Simulation summary

Calculations on AgMgPO4 (I-4) with HSE06 yield a high-frequency dielectric constant ε∞ of 2.53, a refractive index n of 1.59, a birefringence of 0.004, a below-gap reflectance of 0.052 and a clamped-ion polarisability of 8.12 Å³ per formula unit.